Simulation summary

cubic CuLiSe (F-43m) was studied in r2SCAN meta-GGA, where its shear modulus μ equals 34 GPa and its Young modulus equals 87 GPa.

Within r2SCAN meta-GGA, a stannite HgCu2SiTe4(001) slab (remark: may be polar) is found to have a surface energy per unit area of 0.78 J/m2.

Ti4N3 (R-3m) was studied in MEAM (force field), where its cell volume per atom equals 10.6 Å3/atom.

Within r²SCAN with HSE06 band edges, YRh2/Ge(111) (remark: this method failed its lab check) is found to have a barrier height ΦBn of 0.43 eV and a barrier height ΦBp of 0.23 eV.

Within GGA-PBEsol, the (100) surface of Nb5GaSn2 (C2/c) (10.6 Å film) is found to have a surface energy per unit area of 2.13 J/m2.

orthorhombic CrB was studied in r2SCAN meta-GGA (remark: The state that began with all its spins parallel has lost its moments, and lies 7.7 meV per spin above this order in r2SCAN, which is far less than parallel spins do in the model. So its spins don't follow the model, and none of these values can be relied on), where its asymptotic Curie temperature equals -149 K.

Within r²SCAN+rVV10, orthorhombic ordered TaTe0.5S1.5 (Imm2) is found to have a ΔHf of -1.00 eV/atom.

Within r2SCAN meta-GGA, tetragonal Co5MgSc2B2 (P4/mbm) is found to have a Sc 3d partial density of states at the Fermi level per eV per Sc atom of 0.42, a Co 3d partial density of states at the Fermi level per eV per Co atom of 0.45 and a B 2p partial density of states at the Fermi level per eV per B atom of 0.14.